First-principles data

compound & space group & system & method & remark & E − E(P$\bar{3}$m1 order, 33% unlike pairs) [meV per atom] \\
\hline
trigonal Sn$_{3}$S$_{2}$Se$_{4}$ & P$\bar{3}$m1 & ordered, space group P$\bar{3}$m1, 17% unlike pairs & DFT-LDA & doubtful: it includes the strain energy of another functional's geometry & -0.121 \\